First-principles data

Task: estimate the DFT (LDA) result for Ta2Nb (No. 164).
Answer: DOS within ~0.2 eV of E_F 1.315 states/eV per atom and mean magnitude of the group velocity on the Fermi surface 3.889 10⁵ m/s